LiMgBO$_{3}$ in #174 / r²SCAN+U / mass per unit volume 2.64 g/cm3
Ca$_{3}$Pb in #221 / r²SCAN+SOC (remark: The undoped crystal's own electrons and holes change the coefficient by 10 μV/K or more up to 10²⁰ per cm³ at 300 K, up to 10²¹ at 600 K and up to 10²¹ at 900 K, and the second set's often at heavier doping and lower temperature too. Those values, of which some even have their sign reversed, hang on the overlap, and on giving electrons and holes the same relaxation time. r2SCAN can close a real gap. HSE06 gives these bands no gap) / carrier concentration n = p in the undoped material at 300 K 1.4e+20 per cm³ / carrier concentration n = p in the undoped material at 600 K 1.9e+20 per cm³ / carrier concentration n = p in the undoped material at 900 K 2.9e+20 per cm³